Simulation summary

- Ca3(PO4)2 in Amm2: r2SCAN energy separation between the two highest valence bands 0.16 eV
- LiAg2InCl6 in R3, #146: r2SCAN energy separation between the two highest valence bands 0.00 eV
- Cd2Sn3O8 in C2/m, #12: r2SCAN energy separation between the two highest valence bands 0.21 eV
- Sc2(SeO3)(SeO4)(TeO3) in P2_1/c, #14: r2SCAN energy separation between the two highest valence bands 0.00 eV
- laurionite-type Ba(OH)I: r2SCAN+rVV10 energy separation between the two highest valence bands 0.00 eV
- C12H15Br3 in P-1: r2SCAN+rVV10 energy separation between the two highest valence bands 0.19 eV
- RaCaCl4 in P2/c, #13: r2SCAN+rVV10 energy separation between the two highest valence bands 0.00 eV
- SiP4H8 in P2_1/c, #14: r2SCAN+rVV10 energy separation between the two highest valence bands 0.00 eV
- C11H20Cl3NO3 in P21: r2SCAN+rVV10 energy separation between the two highest valence bands 0.00 eV